RbCdBrCl2 (P4/mmm) / r2SCAN+rVV10 / electron band mass: 0.25 m0
C<sub>4</sub>H<sub>9</sub>NO (P2<sub>1</sub>/c, No. 14) / r2SCAN+rVV10 / electron band mass: 3.20 m0
C8H5ClN4 (P-1), at 4.5 GPa / rVV10 / electron band mass: 1.12 m0
Cs2ReO3Cl3 (Pnma) / r2SCAN+rVV10 / electron band mass: 9.40 m0
As<sub>4</sub>Be<sub>2</sub>SiSn (I-4, No. 82) / r²SCAN / electron band mass: 0.30 m0
C2H10N2OTe3W (P21/c) / OFR2 / electron band mass: 1.85 m0
AlO<sub>6</sub>OsSr<sub>2</sub> (Fm-3m, No. 225) / r²SCAN / electron band mass: 0.95 m0
LiRhSbSc (F-43m, No. 216) / MS2 / electron band mass: 0.48 m0
Cs2CuMnS4 (Fddd) / r2SCAN+rVV10 / electron band mass: 1.30 m0
Cl<sub>2</sub>EuF<sub>2</sub>Sr (P4mm, No. 99) / r²SCAN / electron band mass: 0.61 m0
Cu<sub>3</sub>Mo<sub>2</sub>O<sub>10</sub> (P2<sub>1</sub>/c, No. 14) / r²SCAN / electron band mass: 2.90 m0
Cs<sub>3</sub>FS (Pm-3m, No. 221) / GGA-PBEsol / electron band mass: 0.27 m0
Ag<sub>2</sub>CdSSiTe<sub>3</sub> (Cm, No. 8) / rev-vdW-DF2 (remark: doubtful: the gap is so narrow that the bands may be inverted) / electron band mass: 0.10 m0
F<sub>8</sub>Sn<sub>2</sub>Zr (C2/m, No. 12), two-dimensional (2D) nanosheet, 2 layers thick / DFT-LDA (remark: doubtful) / electron band mass: 1.82 m0
AlH<sub>6</sub>Pm (R-3m, No. 166) / r²SCAN / electron band mass: 0.31 m0
Au<sub>3</sub>KNa<sub>2</sub>PSb (R3m, No. 160) / SCAN / electron band mass: 0.13 m0